{"compound": "orthorhombic MgTlBi", "space_group": "Pnma", "method": "r2SCAN+rVV10", "barycentre of the filled part of the Bi 6p band referenced to the valence band edge E_v [eV]": -1.93}
{"compound": "monoclinic RbSnSbSe₃", "space_group": "P2₁/m", "method": "r2SCAN+rVV10", "barycentre of the filled part of the Sb 5s band referenced to the valence band edge E_v [eV]": -8.34, "Sb 5p PDOS per atom integrated over occupied states": 2.4, "Se 4p PDOS per atom integrated over occupied states": 4.6, "barycentre of the filled part of the Se 4p band referenced to the valence band edge E_v [eV]": -2.71}